Computed values

compound & space group & case & theory & remark & result \\
\hline
junction between LaGaO$_3$ and KSbO$_3$, strained to LaGaO$_3$ (001) & - & - & a dielectric-dependent hybrid+SOC & this method failed a lab check: barrier for electrons & electron barrier from the first layer into the second -4.64 eV \\
TiV$_4$S$_8$ & P6$_3$/mmc, no. 194 & - & r2SCAN & - & shear modulus 60.5 GPa; Young's modulus 140 GPa; Poisson ratio 0.16; density 3.90 g/cm³; hydrostatic bulk modulus 67.5 GPa; universal anisotropy index 0.16 \\
Cr$_2$Rh$_3$Zn & Pmmm, no. 47 & - & r2SCAN & metallic, and in good metals electrons carry most of the heat & bulk over shear modulus 2.27; longitudinal sound speed 5.56 km/s; transverse sound speed 2.93 km/s; mean sound speed 3.27 km/s; Debye temperature 409 K; minimum lattice thermal conductivity 1.1 W/(m K) \\
ordered LiTa$_{0.5}$Nb$_{0.5}$O$_3$ & Amm2, no. 38 & +1% biaxial strain parallel to (001) & r2SCAN & - & lattice constant a 5.702 Å; lattice constant b 6.627 Å; lattice constant c 7.446 Å; density 4.529 g/cm³; mean distance to the nearest neighbour 1.895 Å; shortest distance from Ta to its first shell of neighbours 1.785 Å \\
ordered Ti$_2$Ga$_{0.5}$Al$_{0.5}$O & P$\bar{6}$m2, no. 187 & - & r2SCAN & - & interband ε2 (0.5 eV) 34; interband ε2 (0.75 eV) 32; interband ε2 (1 eV) 28; interband ε2 (1.25 eV) 30; interband ε2 (1.5 eV) 29; interband ε2 (2 eV) 29 \\
RbCaUI6 & P-31c & - & r2SCAN+U & - & mean Bader basin volume (Rb) 31.9 Å³; mean Bader basin volume (Ca) 14.8 Å³; mean Bader basin volume (U) 24.5 Å³; mean Bader basin volume (I) 58.3 Å³ \\
2H delafossite CuAlO$_2$ & - & temperature: 600 K & r2SCAN & - & frequency below which heat is carried (50%) 161 cm-1; frequency below which heat is carried (90%) 436 cm-1 \\
Sc4SiS2 & Cmcm & (001) surface, ending in half a plane of ScSi over Sc & r2SCAN & - & outer atoms move out from slab middle (Si) -0.45 Å; outer atoms move out from slab middle (Sc) -0.03 Å \\